Computed values

[MACE-MPA-0 (machine-learned potential)] MnWPAs (P3m1) (remark: not the ground state): unit cell volume = 56.85 Å³, number of formula units Z = 1
[revPBE] monoclinic cesium carbonate (Cs2CO3) (P21/c, #14): unit cell volume = 589.0 Å³, number of formula units Z = 4
[DFT-PBEsol] bixbyite nickel(III) oxide (remark: doubtful): unit cell volume (80 atoms) = 723.3 Å³, volume per atom = 9.041 Å³
[PET-OMat-S (machine-learned potential)] cubic tantalum phosphide (TaP) (Fm-3m, #225): unit cell volume = 129.4 Å³, number of formula units Z = 4
[DFT (r2SCAN)] tetragonal Sc2RuRh (P4/mmm, #123): unit cell volume = 65.52 Å³, number of atoms in the cell = 4
[PET-OMAD-S (machine-learned potential)] hexagonal Ti3Cu4SiGe (P-6, #174): unit cell volume = 121.7 Å³, number of formula units Z = 1
[hybrid DFT (HSE06)] monoclinic NaHClBr (Cm, #8): unit cell volume (8 atoms) = 220.7 Å³
[DFT (LDA)] orthorhombic Al2Se2Te (Immm, #71): unit cell volume (10 atoms) = 231.8 Å³, volume per atom = 23.18 Å³
[r2SCAN+rVV10] anti-ThCr2Si2-type La2BiO2: unit cell volume = 233.1 Å³, number of formula units Z = 2
[MACE-MPA-0 (machine-learned potential)] tetragonal Zr6WPt (I4/mmm, #139): unit cell volume = 332.2 Å³, number of atoms in the cell = 16
[DFT (r2SCAN)] tetragonal Ir8Li3CuGe4 (I4/mmm, #139): unit cell volume = 418.5 Å³, number of atoms in the cell = 32, volume per atom = 13.08 Å³
[DFT (r2SCAN)] Fe8Co2Zn (C2/m): unit cell volume (22 atoms) = 257.8 Å³